* C16H14CuO6 (P21/c): r²SCAN+rVV10 hole effective mass parallel to the layers 10 m_0, density of states effective mass of holes 6.0 m_0, 300 K effective density of valence-band states NV 3.7e+20 per cm³, E(VB) − E(VB−1) in the spin channel of the valence-band maximum 0.00 eV, energy distance to the opposite-spin VBM 0.32 eV